compound, symmetry, case, theory, remark, result
CoSeO3·H2O, "P2_1/c, No. 14", -, r²SCAN+U+rVV10, -, energy above the convex hull 8 meV atom⁻¹; calculated density 3.92 g/cm^3
Ta2NbGe, "Cmcm, No. 63", -, DFT-r2SCAN, -, Nb NQCC (absolute value) 35.2 MHz; maximum niobium nuclear quadrupole resonance (NQR) frequency 5.87 MHz; principal EFG component V_zz at the Ge site -3.28 ×10²¹ V/m²; quadrupole asymmetry parameter for germanium 0.92; Ge NQCC (absolute value) 15.6 MHz; maximum germanium nuclear quadrupole resonance (NQR) frequency 2.40 MHz
antiperovskite lithium oxybromide, "Pm-3m, No. 221", temperature: 300, DFT-r2SCAN, -, "phonon thermal conductivity κ_ph in the direction where it is highest, from the Boltzmann equation with r2SCAN at 300 K 5.10 W/(m K); average lattice thermal conductivity κ_L at 300 K without isotope scattering (Boltzmann transport equation, r2SCAN) 5.20 W/(m K); four-phonon contribution to the total scattering rate of heat-carrying phonons at 300 K (BTE, r2SCAN) 15.4 %; Λ at κ_cum/κ_L = 0.5 (r2SCAN phonon BTE, 300 K) 18.7 nm; a-axis lattice thermal conductivity at 300 K (r2SCAN, phonon BTE) 5.10 W/(m K); lattice thermal conductivity along the b axis at 300 K (BTE, r2SCAN) 5.10 W/(m K)"
PdAu7, "Fm-3m, No. 225", -, DFT-PBEsol, -, mean atomic volume 16.7 A^3/atom
cubic Li2Te(110)/cubic CdTe(110) interface, -, -, r²SCAN+rVV10, -, work per unit area to separate the interface into two free surfaces 0.741 J/m2; d_min (film–substrate) 2.78 Å; interface dipole potential -0.525 eV
SrZn2Al3, "P6/mmm, No. 191", -, DFT-r2SCAN, -, plasma frequency 6.37 eV; RMS Fermi velocity 8.69 ×10⁵ m/s; bulk resistivity × electron mean free path 11.1 ×10⁻¹⁶ Ω m²; minimum unscreened plasma frequency 6.30 eV; ħω_p (max) 6.50 eV; ρλ product along the best axis 11.0 ×10⁻¹⁶ Ω m²
Y3ZrN4, "Cmmm, No. 65", -, DFT-r2SCAN, -, "v_F,rms 0.90 ×10⁶ m/s; electron–phonon coupling-weighted log-average phonon energy ħω_log 37 meV; α²F(ω)/ω-weighted RMS phonon energy 43 meV; λ⟨ω²⟩ 640 meV²; λ-weighted median phonon energy 45 meV; ħω_max 73 meV"
CuBSe2, Pna21, -, DFT-r2SCAN, -, powder SHG coefficient 7.31 pm/V; maximum SHG coefficient d for parallel pump and harmonic polarizations 15.7 pm/V; Miller's delta 0.016 pm/V
Ge2ON2, Cmc21, -, DFT-r2SCAN, -, ΔE_f -0.66 eV per atom
cubic Li2S(111)/rhombohedral RbHoS2(0001) interface, -, -, r²SCAN+rVV10, -, work per unit area to separate the interface into two free surfaces 0.252 J/m2; d_min (film–substrate) 3.24 Å; interface dipole potential 0.965 eV
TmBi2O4Br, "P4/mmm, No. 123", at 300 K, DFT-r2SCAN, -, lattice thermal conductivity along the a axis within a single 100 nm grain 6.4 W/(m K); b-axis lattice thermal conductivity of a single 100 nm grain 6.4 W/(m K); phonon thermal conductivity in the c direction inside one 100 nm grain 0.83 W/(m K)
In2AlSb3, "I-4m2, No. 119", -, r²SCAN+rVV10, without LO-TO splitting, highest optical phonon frequency at Γ 312 cm^-1